{"formula": "C2/c SrSiO3(11-1) on I4/mmm Ba2HfS4(001)", "xc": "r²SCAN+rVV10", "work of separation [J/m²]": 0.476, "shortest distance across [Å]": 2.54, "interface dipole [eV]": 0.147}
{"formula": "Fm-3m Pt(111) on P63/mmc Nb2GaC(0001)", "xc": "r²SCAN+rVV10", "work of separation [J/m²]": 5.98, "shortest distance across [Å]": 2.52, "contact potential [eV]": 1.08}
{"formula": "Pd(001)–LaScO3(001) (orthorhombic perovskite structure) interface", "xc": "r²SCAN+rVV10", "remark": "this method failed a lab check: a work of adhesion's change between two substrates", "work of separation [J/m²]": 1.61, "work of adhesion (at most twice the metal's surface energy) [J/m²]": 1.61, "contact angle [degrees]": 104}
{"formula": "rhombohedral Bi2Te2S(0001) covered by cubic SrSe(100)", "xc": "r²SCAN+rVV10", "work of separation [J/m²]": 0.30, "shortest distance across [Å]": 3.58}
{"formula": "Cmcm FeAl6(001) on R3m MoS2(0001)", "xc": "r²SCAN+rVV10", "remark": "this method failed a lab check: work of separation", "work of separation [J/m²]": 0.559}
{"formula": "rhombohedral CsICl2(01-12) covered by hexagonal PbI2(0001) [4H polytype], fit 2", "xc": "r²SCAN+rVV10", "work of separation [J/m²]": 0.145, "shortest distance across [Å]": 3.49, "interface dipole [eV]": -0.152}
{"formula": "β-Mn-type Mo3Al2C(100) covered by bcc Na(100), fit 2", "xc": "r²SCAN+rVV10", "work of separation [J/m²]": 1.40, "shortest distance across [Å]": 2.46, "contact potential [eV]": -1.60}
{"formula": "Nb2GeTe4 bilayer", "xc": "r²SCAN+rVV10", "remark": "this method failed a lab check: work of separation", "work of separation [J/m²]": 0.315}
{"formula": "P63/mmc InSe(0001) on P63/mmc MoTe2(0001)", "xc": "r²SCAN+rVV10", "work of separation [J/m²]": 0.243, "shortest distance across [Å]": 3.71, "interface dipole [eV]": 0.100}
{"formula": "D03 Fe3Al(100) covered by orthorhombic SrRuO3(010)", "xc": "r²SCAN+rVV10", "work of separation [J/m²]": 4.62, "shortest distance across [Å]": 1.84, "contact potential [eV]": 0.898}
{"formula": "hexagonal AlN(11-20) covered by rhombohedral Sr3P2O8(01-12)", "xc": "r²SCAN+rVV10", "work of separation [J/m²]": 1.13, "shortest distance across [Å]": 1.87, "interface dipole [eV]": -1.44}
{"formula": "Fm-3m Al(111) on P63/mmc Sc2O2S(0001)", "xc": "r²SCAN+rVV10", "remark": "this method failed a lab check: work of separation", "work of separation [J/m²]": 0.720}
{"formula": "fcc Al(100) covered by hexagonal TiB2(10-11)", "xc": "r²SCAN+rVV10", "work of separation [J/m²]": 2.90, "shortest distance across [Å]": 2.11, "contact potential [eV]": 0.302}
{"formula": "tetragonal BaSrTi2O6(110) [perovskite (100)] covered by tetragonal LiOH(001)", "xc": "r²SCAN+rVV10", "work of separation [J/m²]": 0.66, "shortest distance across [Å]": 1.55, "interface dipole [eV]": -2.35}
{"formula": "cubic RuAl(100) covered by rock-salt LaBi(100)", "xc": "r²SCAN+rVV10", "work of separation [J/m²]": 3.05, "shortest distance across [Å]": 2.54, "contact potential [eV]": -0.592}
{"formula": "cubic MgAl2O4(110) covered by cubic ScPt(110)", "xc": "r²SCAN+rVV10", "remark": "this method failed a lab check: work of separation", "work of separation [J/m²]": 1.80}